Computed values

r2SCAN predicts that PuCu2Na2S4 in C2/m, no. 12 has an energy above hull of 0.0 meV/atom, a cohesive energy of 4.00 eV/atom, a density of 5.06 g/cm³ and a formation energy with spin-orbit coupling of -1.233 eV/atom.